First-principles data

a photodiode's simulation (drift-diffusion, with HSE06's gap and AMSET on r2SCAN's bands) predicts that KZnAs [P-6m2] (wavelength: 630, thickness: 600, diameter: 10, bias: 0.5, gap: HSE06, bands: semilocal) has a photodiode 3 dB bandwidth of 54.32 GHz, a photodiode quantum efficiency (QE) at 630 nm of 100 %, a product of 3 dB bandwidth and QE of 54.27 GHz and a photocurrent density at saturation of 4523.8 A/cm².